Computed values

r2SCAN+rVV10 gives Rh3Zn5 in Im-3m a net magnetic moment μ of 0.00 Bohr magnetons per atom.

r2SCAN gives titanium difluoride (TiF2) in Fm-3m a net magnetic moment μ of 0.67 Bohr magnetons per atom.